formula; case; theory; adsorption energy E_ads of NH₃ on a surface metal or metalloid cation [eV]
pyrochlore In₂Mn₂O₇ (110); on: cation; r²SCAN; -1.00